Computed values

formula  space group  theory  result
ZnMgSi2N4  #7  DFT (PBE)  volume of the unit cell 171.2 Å³; number of formula units Z 2; volume per atom 10.70 Å³
SnRh3  #221  DFT (PBEsol)  volume of the unit cell 59.52 Å³; number of formula units Z 1
Pb2Rh2TiHfLi2  #115  DFT (PBEsol)  cell volume 130.2 Å³; number of formula units Z 1
HfTi2N  Cmmm  r2SCAN meta-GGA  cell volume V 118.6 Å³; number of formula units Z 2
sodium lutetium sulfide  #166  OFR2  volume of the conventional unit cell (hexagonal axes, Z = 3) 252.4 Å³
LaPd2Si2  I4/mmm  DFT (PBE)  volume of the conventional unit cell (10 atoms) 185.1 Å³
Ca4Cu4As2BiSb  Imm2  optB88-vdW  volume of the unit cell (Z = 2) 544.9 Å³
CaMgTl2  Fm-3m  r2SCAN meta-GGA  conventional cell volume (16 atoms) 415.2 Å³